DFT results

r²SCAN+rVV10 predicts that NiAl(110) on WSi2(110) (molybdenum disilicide structure) has a separation work of 3.49 J/m², a W_ad (capped at 2γ_metal) of 3.49 J/m², a contact angle (CA) of 42 ° and an interfacial distance of 2.14 Å. hybrid DFT (HSE06) predicts that La₂NiCuSi₄ (Amm2) has a calculated E_gap of 0.00 eV. DFT (r2SCAN) predicts that Mg₄ZrAu₅ (P4/mmm) (remark: metallic, and in good metals electrons carry most of the heat) has a bulk-to-shear modulus ratio of 2.65, a speed of longitudinal sound waves of 3.70 km/s, a S-wave velocity V_S of 1.85 km/s, a mean sound speed of 2.08 km/s, a characteristic Debye temperature Θ of 236 K and a κ_L,min of 0.60 W m-1 K-1. DFT (r2SCAN) gives Ag₉InGa₂ (P4/mmm) an absorption cross section per unit volume of a small sphere in water from 400 to 700 nm of 25 μm²/μm³ and an absorption cross section per unit volume of a small sphere in water from 700 to 1350 nm of 1.4 μm²/μm³.